First-principles data

Calculations on hexagonal WMoSe2S2 [#187] with HSE06+D3 yield a unit cell volume (6 atoms) of 106.5 Å³. Calculations on trigonal Sr2MgH6 [#164] with r2SCAN meta-GGA yield a unit cell volume (9 atoms) of 108.5 Å³ and a volume per atom of 12.06 Å³. With MACE-MPA-0 (machine-learned potential), we obtain for rhombohedral Ba2Cu3 [#166] a unit cell volume (hexagonal axes) of 444.2 Å³ and a number of formula units Z of 3. Calculations on orthorhombic Fe5ZnAl6 [#65] with r2SCAN meta-GGA yield a unit cell volume of 310.6 Å³ and a number of formula units Z of 2. Calculations on Zr4IrCu [Cmmm] with MACE-MPA-0 (machine-learned potential) yield a unit cell volume (12 atoms) of 233.6 Å³ and a volume per atom of 19.47 Å³. Calculations on MgCdTe2 [R32] with r²SCAN+rVV10 yield a unit cell volume (hexagonal axes) of 1527 Å³ and a number of atoms in the cell of 36. With MACE-MPA-0+D3(BJ) (machine-learned potential), we obtain for monoclinic InScAl2O6 [#8] a unit cell volume (20 atoms) of 219.1 Å³. Calculations on CsCl-type MgAu with DFT (PBEsol) yield a unit cell volume (Z = 1) of 34.61 Å³. Calculations on monoclinic Ta5Mo2 [#12] with r2SCAN meta-GGA yield a unit cell volume of 241.6 Å³, a number of formula units Z of 2 and a volume per atom of 17.26 Å³. Calculations on TeS [Cccm] with r²SCAN+rVV10 yield a unit cell volume of 210.9 Å³ and a number of atoms in the cell of 8. Calculations on tetragonal Sr2AgO4 [#139] with SevenNet-l3i5 (machine-learned potential) yield a unit cell volume (Z = 2) of 212.2 Å³. With DFT (PBEsol), we obtain for tetragonal Nb2Rh2InSb [#122] a unit cell volume of 459.4 Å³ and a number of formula units Z of 4. With CHGNet 0.3.0 (machine-learned potential), we obtain for trigonal HgCdSTe [#156] a unit cell volume of 125.1 Å³, a number of formula units Z of 1 and a volume per atom of 31.27 Å³. With r²SCAN+rVV10, we obtain for hexagonal YbRhSn [#189] a unit cell volume of 184.2 Å³ and a number of formula units Z of 3. Calculations on tetragonal Si8C2Sn5Ge [#121] with PET-MAD-S 1.6 (machine-learned potential) yield a unit cell volume of 684.6 Å³ and a number of formula units Z of 2. With r2SCAN meta-GGA, we obtain for tetragonal FeNi2PdN [#123] a unit cell volume (5 atoms) of 54.85 Å³.